Calculated properties

With MACE-MPA-0 (machine-learned potential), we obtain for Ag3PSe4 in P-43m a cell volume V of 208.1 Å³ and a number of atoms in the cell of 8.
With r2SCAN meta-GGA, we obtain for CrRu2Ir in Cmcm a cell volume V of 216.8 Å³ and a number of atoms in the cell of 16.
Calculations on fcc Ar in Fm-3m with HSE06+D3 (remark: doubtful: two programs disagree under rVV10) yield a cell volume V of 170.6 Å³, a number of atoms in the cell of 4 and a volume per atom of 42.65 Å³.
With r2SCAN meta-GGA, we obtain for Mo2BC in Cmcm a cell volume V of 165.3 Å³, a number of formula units Z of 4 and a volume per atom of 10.33 Å³.
With r2SCAN meta-GGA, we obtain for Sc4MgRuGa2 in R-3m a cell volume V (hexagonal axes) of 450.7 Å³ and a number of atoms in the cell of 24.
Calculations on Hf3MnPd12 in P4/mmm with r2SCAN meta-GGA yield a cell volume V of 249.3 Å³ and a number of atoms in the cell of 16.
With HSE03, we obtain for La4Au2Zn5Ag in Fmm2 a cell volume V (Z = 4) of 1139 Å³ and a volume per atom of 23.73 Å³.
With r²SCAN+rVV10, we obtain for LiRhI4 in C2/m a cell volume V of 359.0 Å³ and a number of atoms in the cell of 12.
Calculations on TiC2O6 in C222 with SevenNet-l3i5 (machine-learned potential) yield a cell volume V of 205.5 Å³ and a number of formula units Z of 2.
Calculations on Ti2PbN in R-3m with MACE-MPA-0 (machine-learned potential) yield a cell volume V (hexagonal axes, Z = 3) of 184.9 Å³.
Calculations on Ca3Nb2O8 in C2/m with HSE06 hybrid DFT yield a cell volume V of 382.4 Å³ and a number of formula units Z of 2.
Calculations on CoNi3Si8 in R-3m with MACE-MPA-0 (machine-learned potential) yield a cell volume V (hexagonal axes) of 479.1 Å³, a number of atoms in the cell of 36 and a volume per atom of 13.31 Å³.
With vdW-DF-cx, we obtain for Mg2HfGeSe6 in R3 a cell volume V (hexagonal axes) of 716.6 Å³ and a number of formula units Z of 3.
With r2SCAN meta-GGA, we obtain for CdLi2SiTe4 in I-42m a cell volume V of 489.4 Å³, a number of atoms in the cell of 16 and a volume per atom of 30.59 Å³.
With PET-OMat-S (machine-learned potential), we obtain for BaPd in R-3m a cell volume V (hexagonal axes) of 477.5 Å³ and a number of formula units Z of 6.
With DFT (PBEsol), we obtain for TaV2Mn3Sn2 in Amm2 a cell volume V (16 atoms) of 234.2 Å³.